Computed values

cubic ordered CsSr0.5Ca0.5I3 (Fm-3m) | r²SCAN+rVV10 | energy above the convex hull 43 meV/atom | cohesive energy (E_coh) 3.29 eV atom⁻¹ | density 3.96 g/cm³ | formation energy E_f calculated with spin–orbit coupling (SOC) -1.825 eV atom⁻¹